{"compound": "monoclinic NaMn₄AgO₈", "space_group": "Pc", "method": "PBE+U", "remark": "another spin order may be lower", "total magnetic moment [μB per formula unit]": 14.0}
{"compound": "tetragonal SrHF (strontium hydride fluoride)", "space_group": "P4/nmm", "method": "optB86b-vdW", "total magnetic moment [μB per formula unit]": 0.00}
{"compound": "cubic KBaSb", "space_group": "F4̄3m", "method": "r²SCAN+rVV10", "total magnetic moment [μB per formula unit]": 0.00}
{"compound": "rhombohedral Y₂AsS", "space_group": "R3̄m", "method": "r2SCAN", "total magnetic moment [μB per formula unit]": 0.00}
{"compound": "cubic CrRuFeGa", "space_group": "F4̄3m", "method": "r²SCAN+SOC", "remark": "another spin order may be lower", "total magnetic moment [μB per formula unit]": 3.03}
{"compound": "orthorhombic BaTe (barium telluride)", "space_group": "Cmcm", "method": "r²SCAN+rVV10", "total magnetic moment [μB per formula unit]": 0.00}
{"compound": "monoclinic Fe₅Co₂Pt₂Ni", "space_group": "P2/m", "method": "revPBE", "remark": "another spin order may be lower", "total magnetic moment [μB per formula unit]": 19.51}
{"compound": "Mn2RuSi", "space_group": "F-43m", "method": "r2SCAN", "remark": "doubtful: the run may have ended in a false, metastable or unconverged electronic or spin state; other calculations of this phase find no net moment", "total magnetic moment [μB per formula unit]": 7.62}
{"compound": "triclinic BiOS", "space_group": "P1", "method": "r²SCAN+rVV10", "total magnetic moment [μB per formula unit]": 0.00}
{"compound": "Cu2RhTiO6", "space_group": "Pnn2", "method": "r2SCAN", "remark": "the magnetic order is undecided", "total magnetic moment [μB per formula unit]": 0.00}
{"compound": "trigonal Ti₂VS₂Se₄", "space_group": "P3m1", "method": "rev-vdW-DF2", "remark": "another spin order may be lower", "total magnetic moment [μB per formula unit]": 0.67}
{"compound": "cubic La₂FeGa₆", "space_group": "Fm3̄m", "method": "r2SCAN", "total magnetic moment [μB per formula unit]": 2.56}
{"compound": "orthorhombic MnFe₂Ni₅", "space_group": "Cmmm", "method": "SCAN", "remark": "another spin order may be lower", "total magnetic moment [μB per formula unit]": 12.72}
{"compound": "hexagonal CoIn", "space_group": "P6/mmm", "method": "PBEsol", "total magnetic moment [μB per formula unit]": 0.00}
{"compound": "Dy2VO5", "space_group": "Pnma", "method": "r²SCAN+U", "remark": "4f moments left out", "total magnetic moment [μB per formula unit]": 0.00}
{"compound": "SrCe2Cu4Ge4", "space_group": "Immm", "method": "r²SCAN+rVV10", "remark": "the magnetic order is undecided", "total magnetic moment [μB per formula unit]": 0.00}
{"compound": "rhombohedral DyAgO₂", "space_group": "R3̄m", "method": "r2SCAN", "remark": "4f moments left out", "total magnetic moment [μB per formula unit]": 0.00}
{"compound": "Ti2Nb2W2Zn", "space_group": "I4/mmm", "method": "r2SCAN", "total magnetic moment [μB per formula unit]": 0.00}
{"compound": "V3P", "space_group": "Pm-3n", "method": "r2SCAN", "total magnetic moment [μB per formula unit]": 0.00}
{"compound": "tetragonal Pb₂RuTaO₆", "space_group": "P4/mmm", "method": "r²SCAN+SOC", "remark": "another spin order may be lower", "total magnetic moment [μB per formula unit]": 1.01}
{"compound": "orthorhombic CsZn₂AlTe₄", "space_group": "Ama2", "method": "r2SCAN", "total magnetic moment [μB per formula unit]": 0.00}
{"compound": "trigonal Na₂CdSe₂", "space_group": "P3m1", "method": "r²SCAN+rVV10", "total magnetic moment [μB per formula unit]": 0.00}
{"compound": "WOF2", "space_group": "I4/m", "method": "r²SCAN+U", "total magnetic moment [μB per formula unit]": 0.00}
{"compound": "CuNbO3", "space_group": "C2/m", "method": "r²SCAN+U+rVV10", "total magnetic moment [μB per formula unit]": 0.00}